DFT results

r2SCAN0 gives rhombohedral Rb$_3$ScAl$_2$Sb$_3$H$_3$ (R3) a unit cell volume (hexagonal axes) of 1011 Å³, a number of atoms in the cell of 36 and a volume per atom of 28.10 Å³.

r²SCAN gives Sc6Ru3Ir2 (Immm) a unit cell volume (Z = 2) of 389.7 Å³.

LDA gives tetragonal SnSi$_5$ (I-4m2) a unit cell volume (12 atoms) of 257.9 Å³.

r2SCAN+rVV10 gives monoclinic LiGdHg$_7$Cd$_7$Te$_8$Se$_8$ (Pm) a unit cell volume of 988.5 Å³ and a number of atoms in the cell of 32.

r²SCAN gives SnSi3 (P2/m) a unit cell volume of 186.3 Å³ and a number of formula units Z of 2.

r²SCAN gives YTaO4 (P-4m2) a unit cell volume of 68.59 Å³ and a number of formula units Z of 1.

PBEsol gives orthorhombic La$_2$InGe (Amm2) a unit cell volume (8 atoms) of 229.4 Å³.

r2SCAN+D4 predicts that orthorhombic CsGeB$_3$O$_7$ (Pna2$_1$) has a unit cell volume of 651.4 Å³ and a number of formula units Z of 4.

r²SCAN gives tetragonal Cd$_2$PI (I-42d) a unit cell volume (Z = 4) of 515.7 Å³.

LDA predicts that monoclinic ZnNTe$_3$ (C2/m) has a unit cell volume (Z = 4) of 469.3 Å³ and a volume per atom of 23.46 Å³.

r²SCAN gives orthorhombic LiMn$_2$Pd$_3$ (Pmma) a unit cell volume (Z = 4) of 344.4 Å³ and a volume per atom of 14.35 Å³.

PBEsol predicts that trigonal Sc$_3$Te$_2$Se (P-3m1) has a unit cell volume (6 atoms) of 136.8 Å³ and a volume per atom of 22.80 Å³.

r²SCAN predicts that rhombohedral ordered In$_{0.5}$Ga$_{0.5}$As$_{0.75}$P$_{0.25}$ (R3m) has a unit cell volume (hexagonal axes, 24 atoms) of 606.7 Å³.

HISS predicts that Ba2Cu3O5 (Cmmm) has a unit cell volume of 295.6 Å³, a number of atoms in the cell of 20 and a volume per atom of 14.78 Å³.

EAM (force field) gives rhombohedral TiTaW$_2$Mo$_4$ (R-3m) a unit cell volume (hexagonal axes) of 389.8 Å³ and a number of atoms in the cell of 24.

PBE gives rhombohedral Nd$_2$Ni$_{17}$C$_3$ (R-3m) a unit cell volume (hexagonal axes, 66 atoms) of 792.0 Å³.

r²SCAN gives BaRh2Cd (R-3m) a unit cell volume (hexagonal axes, 12 atoms) of 305.8 Å³ and a volume per atom of 25.48 Å³.

LDA predicts that AuCu3-type UIr$_3$ has a unit cell volume (4 atoms) of 63.09 Å³.

r2SCAN+U gives orthorhombic FeTi$_2$O$_5$ (Cmcm) a unit cell volume (32 atoms) of 371.8 Å³.

PET-OMAD-S+D3(BJ) (machine-learned potential) predicts that tetragonal Rb$_2$SnGeI$_6$ (P4/mmm) has a unit cell volume of 402.1 Å³ and a number of formula units Z of 1.

r²SCAN predicts that orthorhombic TlAlNP (Pmc2$_1$) has a unit cell volume of 145.5 Å³ and a number of atoms in the cell of 8.

r²SCAN predicts that orthorhombic SrIn$_2$ (Imma) has a unit cell volume of 358.7 Å³ and a number of formula units Z of 4.

HSE06 gives trigonal Ti$_2$MoC$_2$Si (P3m1) a unit cell volume (12 atoms) of 140.8 Å³ and a volume per atom of 11.74 Å³.

r²SCAN predicts that tetragonal HfAgAu (P4/mmm) has a unit cell volume (6 atoms) of 110.1 Å³.

r²SCAN gives Ti4ZnSiC2 (P-6m2) a unit cell volume (Z = 1) of 106.2 Å³.

PBE gives orthorhombic K$_2$TiP$_2$ (Ibam) a unit cell volume of 595.0 Å³ and a number of formula units Z of 4.

r2SCAN+D3(BJ) gives monoclinic ZrSnS$_4$ (C2/m) a unit cell volume (Z = 2) of 276.7 Å³.

r2SCAN+D3(BJ) gives trigonal ordered Ti$_{0.5}$Zr$_{0.5}$S$_{0.5}$Se$_{1.5}$ (P3m1) a unit cell volume (6 atoms) of 138.7 Å³ and a volume per atom of 23.12 Å³.

r²SCAN gives orthorhombic BaNb$_2$O$_6$ (Pbam) a unit cell volume (Z = 2) of 250.1 Å³.

r²SCAN gives hexagonal TiB$_2$ a unit cell volume of 25.53 Å³ and a number of formula units Z of 1.

MACE-MPA-0 (machine-learned potential) gives tetragonal CdPb$_4$Te$_5$ (I4/mmm) a unit cell volume of 683.5 Å³ and a number of formula units Z of 2.

r²SCAN predicts that triclinic Nb$_2$F$_9$ (P1) has a unit cell volume (11 atoms) of 155.9 Å³.